crystal & symmetry & system & theory & result \\
\hline
Sn2Pd3Ca2 & R3m, No. 160 & - & r2SCAN & states at the Fermi level 0.58 per eV per atom \\
In2BePo4 & I-4, No. 82 & - & r2SCAN+rVV10 shifted to the HSE06 gap & refractive index at long wavelengths 3.41; electronic permittivity 11.6; refractive index at 589 nm 4.53; birefringence at long wavelengths 0.194; birefringence at 589 nm 0.288; onset of direct absorption at 1 per μm 0.95 eV \\
AgLaCaSe2S & Cmcm, No. 63 & - & r2SCAN+rVV10 & field gradient Vzz (S) -5.13 ×10²¹ V/m²; field gradient's asymmetry (S) 0.94; quadrupole coupling size (S) 8.60 MHz; highest NQR line (S) 4.89 MHz \\
MnMg3Te4 & P-4m2, No. 115 & Mg/Mn site exchange, charge: 0 & r2SCAN+rVV10 & energy to exchange two nearby atoms 0.04 eV \\
TaBa3KO6 & R-3c, No. 167 & - & r2SCAN shifted to the HSE06 gap & refractive index at long wavelengths 1.93; electronic permittivity 3.73; refractive index at 589 nm 1.97; birefringence at long wavelengths 0.018; birefringence at 589 nm 0.020; Abbe number 34 \\
MgCN2 & R-3m & - & r2SCAN+rVV10 & bulk modulus 109 GPa \\
Nd3Rh7Sb4 & C2/m & - & r2SCAN & formation energy -0.82 eV per atom \\
Pt3CoLa2As4 & P-4m2, No. 115 & - & r2SCAN + SOC & spin magnetisation 0.09 T \\